DFT results

SrPbSnBr6 (P4_2nm, #102) by r2SCAN+rVV10 → field gradient Vzz (Sr) 1.84 ×10²¹ V/m², field gradient's asymmetry (Sr) 0.52, quadrupole coupling size (Sr) 13.6 MHz, highest NQR line (Sr) 2.21 MHz, field gradient Vzz (Pb) -4.98 ×10²¹ V/m², field gradient's asymmetry (Pb) 0.67
Pt (001) coating on rutile-type SnO2 (100) by r2SCAN+rVV10 with HSE06 band edges → electron barrier 0.0640 eV